Calculated properties

HSE predicts that La2CuScSe5 (Cmc21) has a theoretical E_gap of 0.88 eV.